tetragonal Al2BiSb (I-42d) by r2SCAN+rVV10 -> cell volume V 487.4 Å³, number of atoms in the cell 16
triclinic Li3AlSiO4(CO3) (P-1) by HSE06 hybrid DFT -> cell volume V (26 atoms) 249.6 Å³
GeSb2S7 (P21) by r2SCAN+rVV10 -> cell volume V (80 atoms) 2094 Å³, volume per atom 26.18 Å³
BaZrSb6 (C2/m) by DFT (PBE) -> cell volume V (16 atoms) 517.7 Å³, volume per atom 32.36 Å³